DFT results

Within DFT-r2SCAN, Au4BP (P4/mmm) is found to have a formation energy per atom of 0.48 eV per atom.